Within HSE06 hybrid DFT, CoRh2Ir [I4/mmm, tetragonal] is found to have a theoretical band-gap energy of 0.00 eV.
Within r²SCAN with HSE06's shift, non-crystalline Si0.78Al0.14B0.08O1.52N0.25 (remark: a learned potential made the glass) is found to have a theoretical Tauc gap of 6.336 eV and an index of refraction at 633 nm of 1.559.